First-principles data

* ZnAgCl₃ (P3̄1m, #162): PBEsol (remark: without LO-TO splitting) highest zone-center phonon 270 cm⁻¹
* L12 Ni₃Fe: r2SCAN (remark: without LO-TO splitting) highest zone-center phonon 292 cm⁻¹
* BaPt₂As (I4̄2d, #122): PET-OMat-S (machine-learned potential) (remark: without LO-TO splitting) highest zone-center phonon 305 cm⁻¹
* Y₂Ru₂Ga (Immm, #71): HSE06 (remark: without LO-TO splitting) highest zone-center phonon 212 cm⁻¹
* AgCrO₂F₂ (P2₁/m, #11): r2SCAN+U (remark: without LO-TO splitting) highest zone-center phonon 832 cm⁻¹
* TiMoNi₂Zn₂ (P3̄m1, #164): PBEsol (remark: without LO-TO splitting) highest zone-center phonon 301 cm⁻¹
* BiMn₂O₅ (Pbam, #55): r2SCAN+U (remark: without LO-TO splitting) highest zone-center phonon 665 cm⁻¹
* TaNb3V2C3 (P3m1): PET-MAD-S 1.6 (machine-learned potential) (remark: without LO-TO splitting) highest zone-center phonon 626 cm⁻¹
* Hf₂V₃Co (R3̄m, #166), -1% uniaxial strain parallel to [112̄0]: r2SCAN (remark: without LO-TO splitting) highest zone-center phonon 329 cm⁻¹
* C2H3MnN9O (P21/c): r2SCAN+rVV10 (remark: without LO-TO splitting) highest zone-center phonon 3350 cm⁻¹
* In₃GaSbAs₃ (R3m, #160): PBEsol (remark: without LO-TO splitting) highest zone-center phonon 245 cm⁻¹
* Fe₂Si (P3̄m1, #164), [0001]–[112̄0] shear strain: +2.25%: PBEsol (remark: without LO-TO splitting) highest zone-center phonon 379 cm⁻¹
* La₂SnBr₂ (R3̄m, #166): PET-OMat-S+D3(BJ) (machine-learned potential) (remark: without LO-TO splitting) highest zone-center phonon 157 cm⁻¹
* L12 YTl₃: PET-OMAD-S (machine-learned potential) (remark: without LO-TO splitting) highest zone-center phonon 124 cm⁻¹
* Ga₂Al₂BP₅ (R3m, #160), biaxially strained by +1% in the (101̄0) plane: r2SCAN (remark: without LO-TO splitting) highest zone-center phonon 698 cm⁻¹
* Ba₃PtO₄ (I4/mmm, #139), biaxially strained by +0.5% in the (001) plane: HSE06 (remark: without LO-TO splitting) highest zone-center phonon 627 cm⁻¹
* LiSr₂AgO₄ (P4/mmm, #123): rVV10 (remark: without LO-TO splitting) highest zone-center phonon 544 cm⁻¹
* Sc3Pd2Ni (P4/mmm): PBEsol (remark: without LO-TO splitting) highest zone-center phonon 248 cm⁻¹
* Na₃CrH₆ (R3̄, #148): PET-OMat-S (machine-learned potential) (remark: without LO-TO splitting) highest zone-center phonon 1644 cm⁻¹
* NiPtAg₂O₄ (P2/m, #10): r2SCAN (remark: without LO-TO splitting) highest zone-center phonon 675 cm⁻¹
* SrAl₂Si₂O₈ (P3̄c1, #165): r2SCAN (remark: without LO-TO splitting) highest zone-center phonon 1270 cm⁻¹
* Cd₂Zn₂STe₃ (Pm, #6): PBEsol (remark: without LO-TO splitting) highest zone-center phonon 248 cm⁻¹
* Fe₄Al₃ (I4/mmm, #139), +3% uniaxial strain parallel to [001]: PET-OMat-S (machine-learned potential) (remark: without LO-TO splitting) highest zone-center phonon 353 cm⁻¹
* Mg₂NiCu (Fm3̄m, #225): vdW-DF2 (remark: without LO-TO splitting) highest zone-center phonon 283 cm⁻¹